{"compound": "PdCo2Pt5Ni2 intermetallic", "space_group": "P2/m", "method": "LDA (VWN)", "magnetization M [Bohr magnetons per atom]": 0.66}
{"compound": "Na5SrNbP4 (sodium strontium niobium phosphide)", "space_group": "Cmc21", "method": "hybrid DFT (HSE06)", "magnetization M [Bohr magnetons per atom]": 0.00}
{"compound": "Nd2Tb4O9", "space_group": "P2/m", "method": "DFT (r2SCAN)", "remark": "4f moments left out", "magnetization M [Bohr magnetons per atom]": 0.00}
{"compound": "Cs2Ce2USe6 (cesium cerium uranium selenide)", "space_group": "C2/m", "method": "r2SCAN+rVV10", "magnetization M [Bohr magnetons per atom]": 0.00}
{"compound": "CeNiNpO6 (cerium nickel neptunium oxide)", "space_group": "P-31c", "method": "r2SCAN+U", "magnetization M [Bohr magnetons per atom]": 0.11}
{"compound": "CrCoNi3", "space_group": "P21/m", "method": "DFT (r2SCAN)", "magnetization M [Bohr magnetons per atom]": 0.64}
{"compound": "Nd3GaO6 (neodymium gallium oxide)", "space_group": "Cmc21", "method": "hybrid DFT (HSE06)", "remark": "4f moments left out", "magnetization M [Bohr magnetons per atom]": 0.00}
{"compound": "LaAg4In3(SeO4)8", "space_group": "C2/m", "method": "DFT (r2SCAN)", "magnetization M [Bohr magnetons per atom]": 0.00}